DFT results

When Mo3NiPtN in P213 is calculated with r2SCAN (remark: metallic, and in good metals electrons carry most of the heat), the bulk over shear modulus is 2.06, the longitudinal sound speed is 6.44 km/s, the transverse sound speed is 3.50 km/s, the mean sound speed is 3.90 km/s, the Debye temperature is 498 K and the minimum lattice thermal conductivity is 1.4 W/(m K).
We ran PBEsol on MgYPdAg in R3m (on the lattice of MgLaPdAg) and found that its resistivity from phonons at 300 K (in the basal plane) is 14.17 μΩ cm, its resistivity from phonons at 300 K (along c) is 34.03 μΩ cm, its electron-phonon coupling constant λ is 0.385 and its electrons' mean free path at 300 K is 7.420 nm.
We ran r2SCAN, from the optical spectrum on Ti2InN MAX phase and found that its plasma energy of the free electrons is 3.39 eV.
When Cs2LiGdI6 in Fm-3m is calculated with r2SCAN+rVV10 shifted to the HSE06 gap, the refractive index at long wavelengths is 1.90, the electronic permittivity is 3.61, the refractive index at 589 nm is 1.95, the Abbe number is 24, the onset of direct absorption at 1 per μm is 3.86 eV and the calculated onset above band gap is 0.07 eV.
When TiIn in P4/mmm, #123 is calculated with r2SCAN, the elastic constant (C11) is 191 GPa, the elastic constant (C12) is 35.6 GPa, the elastic constant (C13) is 66.1 GPa, the elastic constant (C33) is 136 GPa, the elastic constant (C44) is 74.0 GPa and the elastic constant (C66) is 37.5 GPa.
We ran r2SCAN+U+rVV10 on KCaCrBr6 in P-31c, #163 and found that its field gradient Vzz (K) is -0.42 ×10²¹ V/m², its field gradient's asymmetry (K) is 0.00, its quadrupole coupling size (K) is 0.606 MHz, its highest NQR line (K) is 0.303 MHz, its field gradient Vzz (Ca) is 1.07 ×10²¹ V/m² and its field gradient's asymmetry (Ca) is 0.00.
We ran GLLB-SC on KSbI4 in C2/m, #12 and found that its calculated band gap is 2.54 eV.
When L12 FePt3 in Pm-3m, #221 (+1.6% (001) biaxial strain) is calculated with r2SCAN+rVV10 (remark: not the ground state), the density of states within about 0.2 eV of the Fermi level is 0.744 states/eV per atom, the mean Fermi velocity is 4.193 10⁵ m/s, the spin polarisation near the Fermi level is -27.13 % and the largest spin moment on one atom is 3.524 μB. Experiment gives unstrained FePt3 (Cu3Au type, Pm-3m) an ordered moment of 3.3 μB (for Fe, 0 K, saturation moment).